Within r²SCAN, the neutral V_Ca defect in K2Ca4Si8O21 (P-1) is found to have a change in total supercell magnetisation on introducing a vacancy of 2 μB.
Experiment gives ScVO4 (I41/amd) a density of 3600 kg/m³. ScVO4 (C2/m) was studied in r²SCAN, where its convex hull distance ΔE_hull equals 88 meV/atom, its cohesive energy equals 6.39 eV atom⁻¹ and its ρ_calc equals 3.49 g/cm³.
Na3Mg2MoO6 (C2/m) was studied in r2SCAN+U, where its hole effective mass along [010] equals 7.5 m_e and its m_h at 6° to [100] equals 15 m_e.
Within r2SCAN, harmonic, Y2NS (R-3m) is found to have a phonon cutoff frequency from r2SCAN of 389 cm⁻¹, a lowest r2SCAN phonon frequency at zone-boundary points q = G/2 (negative if imaginary) of 95 cm⁻¹, an upper edge divided by lower edge of the lowest-frequency gap in the r2SCAN phonon spectrum (set to 1 without a gap) of 1.08 and a volumetric heat capacity at 298 K in the harmonic approximation (r2SCAN) of 2.064 MJ/(m³·K).
Within r²SCAN, Sc2MgPt4In (P4/mmm) is found to have a DOS(E_F) of 0.48 per eV per atom.
Within r2SCAN+rVV10, La3MnSe6 (Cmc2_1) is found to have a La-5d N(E_F) per eV per La atom of 0.10, a La-4f N(E_F) per eV per La atom of 0.049, a Mn-3d N(E_F) per eV per Mn atom of 0.82 and a Se-4p N(E_F) per eV per Se atom of 0.51.
Within r²SCAN, V2Rh3Pt4 (C2/m) is found to have a resistivity × MFP, worst axis of 15.7 ×10⁻¹⁶ Ω m² and a transport spin polarization of 18 %.
Within HSE, vacancy-mediated Ge diffusion on the Si sublattice in 4H-SiC (2- charge state, unpaired electrons: 2) is found to have a migration barrier in the (0 0 1) plane of 3.05 eV and a highest solute-jump saddle-point energy E_sp of 2.88 eV.